{"formula": "Zn2SeS", "sg": "P-4m2", "xc": "r2SCAN", "M_tot [μB per formula unit]": 0.00}
{"formula": "AuIr2Mn", "sg": "Pmm2", "xc": "PBE", "remark": "not the ground state", "M_tot [μB per formula unit]": 3.12}